formula & symmetry & theory & abs(d33) [pC/N] \\
\hline
LaAlN₂ & I4̄2d & r²SCAN, for one domain at 0 K & 0.0 \\